Formula & Space group & Case & Theory & Remark & Computed band-gap energy [eV] & measured \\
\hline
Al₅P₃Sb₂ & R3m & -3% (101̄0) biaxial strain & r²SCAN & doubtful: the gap is so narrow that the bands may be crossed or inverted & 0.02 & - \\
BeK₄P₂ & R3̄m & - & HSE & - & 1.89 & - \\
RbAsO2 & Pbcm & - & HSE & - & 5.18 & - \\
Ga₂Rh₄NiFe & P4/mmm & - & HSE & - & 0.00 & - \\
PbRb₂GeO₄ & Pmmn & - & HSE & - & 4.46 & - \\
AlLaTeO₆ & P3̄1c & - & HSE & - & 5.78 & - \\
Fe₁₃Ge₃ & Pm3̄m & +3% [111] uniaxial strain & HSE12s & - & 0.00 & - \\
Ge4Te3S & R-3m & - & HSE & - & 0.42 & - \\
V₄W₂NbTa₂ & C2/m & - & GGA-PBEsol & - & 0.00 & - \\
TiVCN & R3m & external pressure of 7.5 GPa & rSCAN & - & 0.00 & - \\
TiSe₃ & Cmcm & - & LDA & - & 0.00 & - \\
NbTaO₅ & Pmc2₁ & - & GGA-PBEsol & - & 2.69 & - \\
antigorite (Mg₄₈Si₃₄O₁₄₇H₆₂) & - & - & B3LYP & - & 6.56 & - \\
UCrO₄ & Pbcn & - & HSE & - & 3.32 & - \\
cubic AlP & - & -0.5% (110) biaxial strain & HSE & - & 2.27 & unstrained AlP (F-43m): band gap 2.45 eV (300 K, indirect) \\
SnCuPdSc & F4̄3m & - & HSE & - & 0.00 & - \\
Y₂Te₃ & Immm & start: r²SCAN & GW (G₀W₀@r2SCAN) & - & 1.33 & - \\
Zr₃TaCN₃ & Pmm2 & - & r²SCAN & - & 0.00 & - \\
Ga₆PdNd & P4/mmm & - & optPBE-vdW & - & 0.00 & - \\
AlNi₂Li & P4/mmm & same cell size and shape as MgNi₂Al & GGA-PBEsol & - & 0.00 & - \\
GeOSe & P21/c & - & HSE & - & 2.98 & - \\
HfZrTi2O8 & Cm & - & GGA-PBEsol & - & 2.70 & - \\
Sr4PI5 & C2/m & - & r2SCAN+rVV10 & - & 2.30 & - \\
ThAs2 & P4/nmm & - & r²SCAN & - & 0.00 & - \\